## tetragonal Al3Fe4(001) surface (space group I4/mmm)
DFT (r2SCAN) results
adsorption energy of whole N2 in r2SCAN: -0.72 eV